We ran r2SCAN meta-GGA on Ni8N (Fm-3m, cubic) and found that its imaginary part of the interband dielectric function at 0.5 eV is 131, its imaginary part of the interband dielectric function at 0.75 eV is 67, its imaginary part of the interband dielectric function at 1 eV is 53, its imaginary part of the interband dielectric function at 1.25 eV is 30, its imaginary part of the interband dielectric function at 1.5 eV is 27 and its imaginary part of the interband dielectric function at 2 eV is 20.
When Ca[B(OH)4]2 (P-1) is calculated with HSE06 hybrid DFT, the computed smallest direct band-gap energy E_g,dir is 7.36 eV and the computed band-gap energy (incl. SOC) is 7.26 eV.
When CsK3S2 (P-4m2, tetragonal) is calculated with r2SCAN meta-GGA (remark: without LO-TO splitting), the top zone-centre optical mode is 184 cm-1.
We ran DD-RSH-CAM on Si on B's site in BaZr(BO3)2 (R-3) and found that its (+/0) CTL above the VBM is 5.03 eV, its (+/0) CTL below the CBM is 3.14 eV, its (0/−) CTL above the VBM is 5.64 eV and its (0/−) CTL below the CBM is 2.53 eV.
We ran HISS+SOC on Y3Cu2Ag (P4/mmm, tetragonal) (on the lattice of Y3Au2Ag) and found that its DOS within ~0.2 eV of E_F is 0.526 states/eV per atom.
We ran r2SCAN+rVV10 on SbTe (P-3m1, trigonal) (remark: only rough, in a semimetal) and found that its ratio of the two largest principal plasma energies (smaller/larger) is 1.
We ran r2SCAN meta-GGA on the (010) surface of Sc3CuO (Cmcm) and found that its surface formation energy is 1.5 J/m².
We ran r2SCAN+rVV10 on MgSc2O4 (Fd-3m, cubic) and found that its ρ_calc is 3.56 g/cm^3, its E_compound − E_competing phases is 51 meV atom⁻¹ and its atomisation energy per atom is 6.70 eV per atom.